Calculated properties

Formula; Symmetry; Method; Result
VRu2Rh8; C2/m; r²SCAN; "interband ε2 (0.5 eV) 285; interband ε2 (0.75 eV) 167; interband ε2 (1 eV) 100; interband ε2 (1.25 eV) 76; interband ε2 (1.5 eV) 65; interband ε2 (2 eV) 42"
RhAu5Zn6; Immm; r²SCAN; "interband ε2 (0.5 eV) 121; interband ε2 (0.75 eV) 57; interband ε2 (1 eV) 28; interband ε2 (1.25 eV) 16; interband ε2 (1.5 eV) 11; interband ε2 (2 eV) 9.0"
CaZr2Zn6; P6/mmm; r²SCAN; "interband ε2 (0.5 eV) 55; interband ε2 (0.75 eV) 56; interband ε2 (1 eV) 38; interband ε2 (1.25 eV) 29; interband ε2 (1.5 eV) 23; interband ε2 (2 eV) 14"
Sc4AsPTe2; P2/m; r²SCAN; "interband ε2 (0.5 eV) 6.0; interband ε2 (0.75 eV) 3.3; interband ε2 (1 eV) 2.2; interband ε2 (1.25 eV) 4.2; interband ε2 (1.5 eV) 9.4; interband ε2 (2 eV) 8.7"
HfPd8Al2; Immm; r²SCAN; "interband ε2 (0.5 eV) 59; interband ε2 (0.75 eV) 36; interband ε2 (1 eV) 28; interband ε2 (1.25 eV) 21; interband ε2 (1.5 eV) 26; interband ε2 (2 eV) 22"
ThCoGa4; Cmcm; r²SCAN; "interband ε2 (0.5 eV) 63; interband ε2 (0.75 eV) 46; interband ε2 (1 eV) 44; interband ε2 (1.25 eV) 40; interband ε2 (1.5 eV) 31; interband ε2 (2 eV) 29"
Zr3TaC4; Cmmm; r²SCAN; "interband ε2 (0.5 eV) 8.7; interband ε2 (0.75 eV) 8.0; interband ε2 (1 eV) 6.4; interband ε2 (1.25 eV) 5.8; interband ε2 (1.5 eV) 5.9; interband ε2 (2 eV) 10"
SrRhN; P42/mmc; r²SCAN; "interband ε2 (3 eV) 9.0; interband ε2 (5 eV) 3.2"
PaNi2H6; P6/mmm; r²SCAN; "interband ε2 (3 eV) 7.4; interband ε2 (5 eV) 4.5"
PdGa12Al6; R-3; r²SCAN; "interband ε2 (3 eV) 14; interband ε2 (5 eV) 3.4"
Y2RuGa4Ge2; I4/mmm; r²SCAN; "interband ε2 (3 eV) 16; interband ε2 (5 eV) 10"
Zr5Si3Sb; P63/mcm; r²SCAN; "interband ε2 (3 eV) 15; interband ε2 (5 eV) 12"